Calculated properties

crystal	space group	functional	strongest infrared line [cm-1]	strongest infrared line's intensity [km/mol]	total infrared intensity [km/mol]	highest polar longitudinal frequency [cm-1]
SrZnO₂	P3₁21	r²SCAN	299	679	2106	644
GeSeS	P21/c	r2SCAN+rVV10 and r2SCAN	367	265	620	405
YScO₂Te	P2₁/m	r²SCAN	342	1273	4752	603
NbO₂	P2₁/c	PBEsol+U	415	818	3303	725
TeO₃	P6₃22	r²SCAN	698	1090	3594	832
alpha-LiFePO₄	-	r2SCAN+U and HSE06	929	978	4388	1169
CaNb₂O₆	C2/m	r²SCAN	516	2908	10493	898
Cd₂P₂Se₆	R-3	r2SCAN+rVV10 and r2SCAN	430	1202	1906	448
BaNd₂O₄	Pnma	r²SCAN	218	1985	6081	569
Rb₂Li₅B₇O₁₄	Ama2	r²SCAN	1465	2167	20099	1539
kusachiite (Bi₂CuO₄)	-	PBEsol+U	447	2014	5639	547
Ca₂ZrS₄	Pbam	r²SCAN	243	1067	4487	368
CaPdF₅	C2/c	r2SCAN and HSE06	568	654	2147	679
Cu₄TiSe₄	I-42m	r²SCAN	331	341	642	339